r²SCAN+rVV10 gives pyrite-type SiAs2 a volumetric mass density of 5.37 g/cm³, a signed distance to the hull of all other phases (positive above) of 107 meV/atom, a cohesive energy E_c of 3.64 eV per atom and a density of states at the Fermi level of 0.15 per eV per atom. Experiment gives SiAs2 (Pbam) a density of 4.3 g/cm³.

r²SCAN predicts that RuMnVGe (space group F-43m) has a volumetric mass density of 9.27 g/cm³, a cohesive energy E_c of 4.81 eV per atom and a density of states at the Fermi level of 0.14 per eV per atom.

r²SCAN predicts that Cu2NaSbS4 (space group I-42m) has a volumetric mass density of 3.84 g/cm³, a signed distance to the hull of all other phases (positive above) of 58 meV/atom and a cohesive energy E_c of 3.39 eV per atom.

r²SCAN+rVV10 gives Ta2CCl2 (space group R-3m) a volumetric mass density of 8.74 g/cm³, a cohesive energy E_c of 6.54 eV per atom and a density of states at the Fermi level of 0.31 per eV per atom.

r²SCAN+rVV10 gives downeyite (SeO2) a volumetric mass density of 4.24 g/cm³, a signed distance to the hull of all other phases (positive above) of -197 meV/atom and a cohesive energy E_c of 3.55 eV per atom. Experiment gives it a density of 4.15 g/cm³ (downeyite).

r²SCAN predicts that Al2VO8P (space group P21212) has a volumetric mass density of 2.24 g/cm³ and a cohesive energy E_c of 5.99 eV per atom.

r²SCAN gives Ni2EuAs2 (space group I4/mmm) a volumetric mass density of 8.26 g/cm³, a signed distance to the hull of all other phases (positive above) of -24 meV/atom, a cohesive energy E_c of 4.24 eV per atom and a density of states at the Fermi level of 0.59 per eV per atom.

r²SCAN+rVV10 predicts that La2NaCsO4 (space group P-1) has a volumetric mass density of 5.42 g/cm³, a signed distance to the hull of all other phases (positive above) of 96 meV/atom and a cohesive energy E_c of 5.52 eV per atom.

r²SCAN predicts that Eu2Pt2In (space group C2/c) has a volumetric mass density of 11.28 g/cm³, a signed distance to the hull of all other phases (positive above) of -5 meV/atom, a cohesive energy E_c of 4.63 eV per atom and a density of states at the Fermi level of 0.64 per eV per atom.

r²SCAN+rVV10 gives TaBa2TlO6 (space group Fm-3m) a volumetric mass density of 8.47 g/cm³ and a cohesive energy E_c of 5.97 eV per atom.

r²SCAN gives Sr2KCsCl6 (space group Immm) a volumetric mass density of 2.71 g/cm³, a signed distance to the hull of all other phases (positive above) of 27 meV/atom and a cohesive energy E_c of 3.89 eV per atom.

PBE gives SnHf2CaO6 (space group R-3) a volumetric mass density of 5.92 g/cm³, a signed distance to the hull of all other phases (positive above) of 39 meV/atom and a cohesive energy E_c of 6.58 eV per atom.